Simulation summary

Task: estimate the r²SCAN result for BaMnNi3ZnGaGeAs (P4/nmm).
Answer: total spin moment 0.00 μB per formula unit

Task: estimate the r²SCAN result for Mo1 Nb1 O6 Ra2 (Fm-3m).
Answer: net moment per formula unit 0.00 μB

Q: What does r²SCAN give for Lu3 O7 Ta1 (C222_1)?
A: The total magnetic moment per formula unit is 0.00 μB.

Task: estimate the HSE06+D3(BJ) result for Se2 V1 (R-3m).
Answer: magnetic moment per formula unit 1.11 μB